Calculated properties

At the r²SCAN+rVV10 level, trigonal GeIBr [No. 156] shows a volume of 32.2 Å³ per atom. At the RPA+ on r²SCAN's orbitals level, Au diffusing interstitially in zinc-blende indium phosphide (+1 charge state) shows a migration barrier (in all three dimensions) of 0.56 eV. At the r2SCAN meta-GGA level, rhombohedral Ga$_{4}$In$_{3}$Sb$_{3}$As$_{4}$ [No. 160] (at 1.5 GPa) shows a calculated band gap of 0.00 eV. According to r2SCAN meta-GGA, orthorhombic TbNaGeO$_{4}$ [No. 62] has a static dielectric constant of 8.4. At the r²SCAN+U level, trigonal NiSrTeO$_{6}$ [No. 149] shows a highest polar longitudinal frequency of 718 cm-1. According to r²SCAN+rVV10 shifted to the HSE06 gap, C22H32S4 [P-1] has a refractive index at 589 nm (at 34° from c) of 1.67, a refractive index at 589 nm (at 14° from b) of 1.95 and a refractive index at 589 nm (at 35° from a) of 2.00. At the PBEsol+DMFT at 600 K with a fixed double counting, paramagnetic level, tetragonal Ga$_{4}$Fe$_{10}$V$_{5}$Si [No. 87] (double counting: fixed, bands: pbesol, kelvin: 600) shows a paramagnet's gap by DMFT of 0.0 eV, a mass enhancement by DMFT of 1.53, an electronic heat capacity coefficient γ by DMFT, per formula unit of 50.0 mJ/(mol K²), a paramagnet's largest lasting local moment along one axis by DMFT of 0.28 μB and a largest instantaneous local moment along one axis by DMFT of 1.74 μB. At the r²SCAN+rVV10 level, monoclinic GaIn$_{3}$LiP$_{3}$TeS [No. 3] shows a lattice thermal conductivity along a at 300 K by the Boltzmann equation in r2SCAN of 10.80 W/(m K), a lattice thermal conductivity along b at 300 K by the Boltzmann equation in r2SCAN of 9.85 W/(m K), a lattice thermal conductivity along c at 300 K by the Boltzmann equation in r2SCAN of 4.00 W/(m K), a free path beyond which half of the heat is carried at 300 K by the Boltzmann equation in r2SCAN of 140.4 nm, a mean lattice thermal conductivity with one isotope of each element at 300 K by the Boltzmann equation in r2SCAN of 8.42 W/(m K) and a share of the heat-carrying phonons' scattering that is by four-phonon collisions at 300 K by the Boltzmann equation in r2SCAN of 15.5 %. According to r²SCAN+rVV10, monoclinic InCe$_{2}$K$_{2}$S$_{6}$ [No. 12] has a magnetisation of 0.038 T and a spin polarisation at Fermi level of 100 %. According to r²SCAN with HSE06's shift, amorphous Ta53Si25Sr22 oxide (remark: a learned potential made the glass) has a calculated Tauc gap of 4.99 eV and a refractive index at 633 nm of 1.881. According to r²SCAN+rVV10, monoclinic InLaS$_{3}$ [No. 11] (at 600 K) has a cubic forces at classical thermal displacements percent of harmonic of 27, a four phonon percent of heat carrying phonons scattering of 13 and a tunnelling percent of conductivity of 18. At the r2SCAN meta-GGA level, cubic In$_{2}$RhLi [No. 225] shows a shear modulus of 41.2 GPa, a Young's modulus of 109 GPa, a Poisson ratio of 0.32, a density of 8.35 g/cm³, a hydrostatic bulk modulus of 104 GPa and a universal anisotropy index of 2.6. According to r2SCAN meta-GGA, orthorhombic IrTiGe [No. 62] has an interband ε2 (3 eV) of 17 and an interband ε2 (5 eV) of 12. At the HSE06 hybrid DFT level, the neutral V$_\text{O}$ defect (next to 1 Ge, 1 Hf and 1 Si) in orthorhombic HfGeSi$_{2}$O$_{8}$ [No. 71] (36-atom cell) shows a mean outward shift of the defect site's first shell of neighbours of -0.107 Å and a largest shift of a host atom of 0.267 Å. At the r²SCAN+U level, NaCrSi2O6 [C2/c] (at 300 K) shows a median free path (heat carriers) of 42 nm, a median speed (heat carriers) of 4.2 km/s and a median lifetime (heat carriers) of 9.8 ps. According to r²SCAN+rVV10, monoclinic tantalum triselenide [No. 11] has a magnetic moment of 0.00 μB per atom. At the r²SCAN with HSE06 band edges level, the O$_\text{i}$ defect in cubic perovskite strontium metasilicate shows an emission width at 300 K (hole capture at charge -2) of 0.92 eV. According to r²SCAN shifted to the HSE06 gap, tetragonal CuLi$_{6}$F$_{8}$ [No. 139] has a refractive index at 589 nm (across c) of 1.41 and a refractive index at 589 nm (along c) of 1.39. According to r2SCAN meta-GGA, monoclinic Ta$_{2}$Sr$_{3}$O$_{8}$ [No. 15] has an electron Frohlich coupling of 4.39, an electron polaron binding of 298 meV, a hole Frohlich coupling of 8.25 and a mean longitudinal polar phonon of 64 meV. At the r2SCAN meta-GGA level, rhombohedral Cr$_{8}$Cu$_{3}$GeS$_{16}$ [No. 160] shows a largest spin moment within a sphere of 2.75 μB. According to r2SCAN meta-GGA, orthorhombic HfPbS$_{3}$ [No. 62] has an energy above hull of 0.0 meV/atom, a cohesive energy of 4.97 eV/atom, a density of 6.59 g/cm³ and a formation energy with spin-orbit coupling of -1.315 eV/atom. Measurements on it find a density of 6.84 g/cm³ (orthorhombic, X-ray density). At the r2SCAN meta-GGA level, orthorhombic PZT 60/40 [No. 35] shows an energy above hull of 31 meV/atom, a cohesive energy of 5.96 eV/atom, a density of 7.83 g/cm³ and a formation energy with spin-orbit coupling of -2.569 eV/atom. At the r2SCAN meta-GGA level, FeCo3Al2 [P4/mmm] shows a magnetic moment of 0.87 μB per atom. According to optB86b-vdW, a 2D form of monoclinic SnZrSe$_{4}$ [No. 11] (1 layer) has a calculated smallest direct gap of 0.951 eV.